DFT results

- MnRhVO6 [#163]: r²SCAN+U quadrupole coupling size (O) 5.89 MHz, highest NQR line (O) 1.62 MHz
- Mg2CdZnTe4 [#115]: LDA+U elastic constant C13 37.37 GPa, elastic constant C33 57.21 GPa, elastic constant C44 19.76 GPa, Poisson's ratio (Hill average) 0.346, longitudinal speed of sound in a polycrystal 3.607 km/s, transverse speed of sound in a polycrystal 1.752 km/s
- In2ZrCl5F [#107]: r²SCAN+rVV10 shifted to the HSE06 gap refractive index at 589 nm (across c) 2.11, refractive index at 589 nm (along c) 2.10
- Sc8As3Se4S [#166]: DFT (r2SCAN) quadrupole coupling size (S) 0.670 MHz, highest NQR line (S) 0.335 MHz
- AuSn2Sb3 [#9]: DFT (r2SCAN) calculated band gap 0.0 eV
- RbBiClF3 [#12]: r²SCAN shifted to the HSE06 gap refractive index at long wavelengths 1.65, electronic permittivity 2.73, refractive index at 589 nm 1.68, birefringence at long wavelengths 0.063, birefringence at 589 nm 0.070, Abbe number 33
- CsBePO4 [Pnma], electrons: HSE06+SOC highest power factor over relaxation time (300 K) 2.8 ×10¹⁰ W/(m K² s), highest power factor over relaxation time (600 K) 7.9 ×10¹⁰ W/(m K² s), highest power factor over relaxation time (900 K) 14 ×10¹⁰ W/(m K² s)
- Ni7Ge [Fm-3m]: DFT (r2SCAN) colour CIELAB (L*) 83, colour CIELAB (a*) 0.00, colour CIELAB (b*) 1, colour CIELAB (C*) 1
- Nb2Ru3Ge2 [#160]: DFT (r2SCAN) rms displacement along one axis at 298 K (Nb) 0.057 Å, rms displacement along one axis at 298 K (Ru) 0.055 Å, rms displacement along one axis at 298 K (Ge) 0.066 Å
- InSiTe3 [#12], iodine substituting for tellurium, 4i site at (0.25, 0, 0.26), under the growth conditions most favorable for the defect: r²SCAN+rVV10 with HSE06 band edges (remark: further charges may be stable) formation energy with Fermi level at valence band top (charge +1) 0.12 eV, formation energy with Fermi level at valence band top (charge 0) 1.18 eV
- LiVO2(TeO3) [#19], magnesium substituting for lithium, in the growth regime where the defect forms most readily: r²SCAN with HSE06 band edges formation energy with Fermi level in mid gap -0.18 eV
- CaZn5 [#63]: DFT (r2SCAN) volume 18 Å³ per atom
- Mg2TiTa2N6 [#12]: DFT (r2SCAN) electron density of states mass 0.67 m_e, effective density of conduction states at 300 K 1.4e+19 per cm³, distance to the next conduction band 1.23 eV, hole mass 0.51 m_e, hole density of states mass 1.3 m_e, effective density of valence states at 300 K 3.7e+19 per cm³
- TiMnIr2 [#123]: DFT (r2SCAN) bulk modulus 234 GPa
- delafossite-type CuTaN2, electrons: HSE06+SOC Seebeck coefficient at 300 K (doping 1e+18 per cm³) -585 μV/K, Seebeck coefficient at 300 K (doping 1e+19 per cm³) -389 μV/K, Seebeck coefficient at 300 K (doping 1e+20 per cm³) -204 μV/K, Seebeck coefficient at 300 K (doping 1e+21 per cm³) -56 μV/K
- Pt2Ag4Ga [I4/mmm]: DFT (r2SCAN) spin polarisation of the current, negative for the minority spin 0.00 %, lowest plasma frequency of any direction 7.32 eV, highest plasma frequency of any direction 7.64 eV, resistivity times mean free path 11.4 10⁻¹⁶ Ω m², resistivity times mean free path, along the best axis 11.4 10⁻¹⁶ Ω m², resistivity times mean free path, along the worst axis 11.5 10⁻¹⁶ Ω m²
- RbRe2O2F9 [#13]: r²SCAN+rVV10 sizes of spin moments (with spin-orbit coupling, Re) 0.34 μB, net spin moment (with spin-orbit coupling) 0.98 μB per formula unit
- AuZnIn4 [#123]: DFT (r2SCAN) states at the Fermi level 0.36 per eV per atom
- iron monostannide/4H-SiC(0001) Schottky contact: r²SCAN with HSE06 band edges (remark: this method failed its lab check) electron barrier 1.28 eV, hole barrier 1.85 eV
- Ca4Sn3S5 [#139]: r²SCAN+rVV10, for the best-conducting or the mean polarisation photon energy at which transitions between bands give an ε2 of 1 for the best-conducting or the mean polarisation 0.56 eV
- AgRuO4 [#2]: DFT (r2SCAN) mean Bader basin volume (Ag) 17.3 Å³, mean Bader basin volume (Ru) 10.0 Å³, mean Bader basin volume (O) 12.1 Å³
- GaP [#136], temperature: 300, bands: hse06, carriers: holes, doping: 19: perturbation theory (r²SCAN) electronic permittivity, as AMSET was given it 8.9
- TaCrGe [#189], (10-10) surface plane, 17.4 Å thick film: DFT (r2SCAN) (remark: doubtful) surface energy 2.3 J/m²
- AlCr on a-HfSiO4: DFT (r2SCAN) (remark: a learned potential made the glass; this method failed a lab check: effective work function on HfO₂) effective work function 3.876 eV